DFT results

baddeleyite-type hafnium oxide by SevenNet-0 (machine-learned potential) -> unit-cell volume 139.6 Å³, number of atoms in the cell 12
AsCuGa2S2 (I-4m2, no. 119) by r2SCAN -> unit-cell volume (12 atoms) 239.6 Å³, volume per atom 19.97 Å³
mercury titanate (HgTiO3) (Imma, no. 74) by LDA -> unit-cell volume 220.2 Å³, number of atoms in the cell 20
CsAgS3 (cesium silver sulfide) (C2/c, no. 15) by HSE06 -> unit-cell volume (20 atoms) 616.5 Å³, volume per atom 30.82 Å³
Ti6InSi (titanium indium silicide) (P-6m2, no. 187) by r2SCAN -> unit-cell volume 133.7 Å³, number of atoms in the cell 8
C9H9NO2 (P-1, no. 2) by r2SCAN+rVV10 -> unit-cell volume (42 atoms) 366.2 Å³, volume per atom 8.720 Å³
O6SbSr2Y (R-3, no. 148) by r2SCAN -> unit-cell volume (hexagonal axes, 30 atoms) 423.0 Å³, volume per atom 14.10 Å³
TiO2 (P3121) by PBEsol -> unit-cell volume (9 atoms) 177.3 Å³
CsCl-type FeRh by PET-OMat-S (machine-learned potential) -> unit-cell volume 27.07 Å³, number of formula units Z 1, volume per atom 13.54 Å³
ditantalum silicide (Ta2Si) (I4/mcm, no. 140) by PET-MAD-S 1.6 (machine-learned potential) -> unit-cell volume (Z = 4) 191.5 Å³
Mn-Au compound Mn2Au (I4/mmm, no. 139) by PBE -> unit-cell volume 90.78 Å³, number of formula units Z 2
Nb2VO7 (niobium vanadium oxide) (C2, no. 5) by r2SCAN+U+rVV10 -> unit-cell volume (Z = 6) 791.4 Å³, volume per atom 13.19 Å³
LaScAl2O6 (lanthanum scandium aluminum oxide) (Imm2, no. 44) by PET-OMat-S+D3(BJ) (machine-learned potential) -> unit-cell volume 206.1 Å³, number of atoms in the cell 20
Hf2TiO5 (hafnium titanium oxide) (Pca2_1, no. 29) by r2SCAN+U -> unit-cell volume (Z = 4) 377.0 Å³
TiMoNiAl (F-43m) by PBEsol -> unit-cell volume 220.0 Å³, number of atoms in the cell 16, volume per atom 13.75 Å³
D022 TaPt3 (I4/mmm) by HSE06 -> unit-cell volume (8 atoms) 123.8 Å³
LuOsIrB2 (Fdd2) by r2SCAN -> unit-cell volume (40 atoms) 571.2 Å³, volume per atom 14.28 Å³
Ti2S4Br3Cl (P1) by BEEF-vdW -> unit-cell volume 258.3 Å³, number of formula units Z 1
InGa3Se4 (indium gallium selenide) (Cm, no. 8) by PET-MAD-S 1.6+D3(BJ) (machine-learned potential) -> unit-cell volume 410.7 Å³, number of formula units Z 2
Co2In2O7 (cobalt indium oxide) (I4_1/amd, no. 141) by r2SCAN+U -> unit-cell volume (Z = 4) 446.2 Å³
potassium iodate (KIO3) (Pmn2_1, no. 31) by r2SCAN -> unit-cell volume (10 atoms) 175.7 Å³
As2MgO6 (P4_2/mnm, no. 136) by MACE-MPA-0 (machine-learned potential) -> unit-cell volume (18 atoms) 178.5 Å³, volume per atom 9.914 Å³
Hf-Co-Al compound HfCo3Al2 (P6/mmm, no. 191) by MACE-MPA-0 (machine-learned potential) -> unit-cell volume 81.60 Å³, number of atoms in the cell 6, volume per atom 13.60 Å³
barium zirconate (BaZrO3) (I4/mcm, no. 140) by r2SCAN (remark: doubtful) -> unit-cell volume 297.4 Å³, number of formula units Z 4
Zr-Ti-Nb-Pd compound ZrTiNbPd (Cmm2, no. 35) by r2SCAN+rVV10 -> unit-cell volume 141.5 Å³, number of atoms in the cell 8
NaSbSe2 (Fdd2, no. 43) by r2SCAN -> unit-cell volume (Z = 8) 856.3 Å³
Pd3Si2 (palladium silicide) (R-3m, no. 166) by HSE06 -> unit-cell volume (hexagonal axes, Z = 3) 215.0 Å³, volume per atom 14.33 Å³
Y2OsNiGe4 (Pm) by r2SCAN -> unit-cell volume (8 atoms) 148.5 Å³
GeSi3Sn2 (Cm, no. 8) by LDA -> unit-cell volume (12 atoms) 285.1 Å³
α-cristobalite SiO2 (P41212) by rigid-ion Morse (force field) -> unit-cell volume 159.4 Å³, number of atoms in the cell 12
Ta-Cu compound Ta3Cu5 (P4/mmm, no. 123) by PBEsol -> unit-cell volume (8 atoms) 110.2 Å³
tetragonal lead titanate by r2SCAN -> unit-cell volume 65.25 Å³, number of formula units Z 1